Computed values

[r²SCAN] (031)-oriented SrV₂O₅ surface (Pmmn): γ_surf = 0.99 J/m²